Task: estimate the r2SCAN result for V4Ni (C2/m) (-3% biaxial strain in the (001) plane).
Answer: volume 12.4 Å³/atom

Task: estimate the r2SCAN+rVV10 result for Hg₂Te₂Cl (P1̄).
Answer: volume 32.1 Å³/atom

Task: estimate the SevenNet-l3i5 (machine-learned potential) result for BaMgSe₂ (Cmcm).
Answer: volume 30.4 Å³/atom

Q: What does r2SCAN give for TiCoRhSn (F4̄3m)?
A: The volume is 15.0 Å³/atom.

Task: estimate the r2SCAN result for Ta₂Cr₂C₃ (C2/m).
Answer: volume 11.1 Å³/atom

Task: estimate the r2SCAN result for Sc₂Ge (Pnma).
Answer: volume 20.2 Å³/atom

Q: What does r2SCAN+rVV10 give for RbMnUTe₃ (P2₁/m)?
A: The volume is 36.7 Å³/atom.

Task: estimate the r2SCAN result for CaLa3Zn2 (Pmc21).
Answer: volume 29.8 Å³/atom

Task: estimate the r2SCAN result for Ca3Pd8Bi (R3m).
Answer: volume 18.8 Å³/atom

Q: What does PET-OMat-S (machine-learned potential) give for CuIr3 (Cmmm) (-2.4% uniaxial strain along [100])?
A: The volume is 13.9 Å³/atom.

Q: What does PBEsol give for In₇Sn₂ (P3̄1m)?
A: The volume is 25.8 Å³/atom.

Q: What does r2SCAN+rVV10 give for ordered Sr₀.₂Ca₀.₈Se (C2/m)?
A: The volume is 26.7 Å³/atom.